Computed values

KCu2F6 [I41/amd]
functional: r2SCAN meta-GGA
unit cell volume: 512.6 Å³
number of formula units Z: 4